Simulation summary

Calculations on ScRbTeSe (P1) with PBEsol yield a volume of the unit cell of 356.9 Å³, a number of atoms in the cell of 12 and a volume per atom of 29.74 Å³.
Calculations on TiNi3Si2 (C2/m) with PBEsol yield a conventional cell volume (Z = 6) of 439.4 Å³.
With r2SCAN, we obtain for Ni2B (I4/mcm) a cell volume V of 102.4 Å³ and a number of atoms in the cell of 12.
With r2SCAN, we obtain for Ga3BN4 (Pmn21) a volume of the conventional unit cell (Z = 2) of 156.0 Å³.
With optB88-vdW, we obtain for LiS8 (P-1) a unit cell volume of 188.3 Å³ and a number of atoms in the cell of 9.
With r²SCAN+D3(BJ)-ATM, we obtain for NbRuO4 (P-42_1m) a volume of the unit cell (Z = 2) of 132.3 Å³ and a volume per atom of 11.02 Å³.
Calculations on LiF (lithium fluoride) with LDA yield a volume of the unit cell (Z = 4) of 59.76 Å³.
Calculations on ZnRuSr (P-6m2) with HSE06 yield a unit cell volume of 67.82 Å³ and a number of atoms in the cell of 3.
Calculations on Sn2HfGeO8 (P2/m) with N12 yield a cell volume V (12 atoms) of 136.1 Å³.
Calculations on Cs2CrO4 (Pnma) with HSEsol yield a unit cell volume (Z = 4) of 576.8 Å³ and a volume per atom of 20.60 Å³.
Calculations on Hf3FeRh2 (P4/mmm) with SevenNet-0 (machine-learned potential) (remark: doubtful: it relaxed to a cell whose proportions differ from the given one's by over 8%) yield a unit-cell volume of 100.5 Å³ and a number of atoms in the cell of 6.
Calculations on FeMnBaP2 (I-4m2) with PBEsol yield a unit-cell volume (10 atoms) of 174.5 Å³.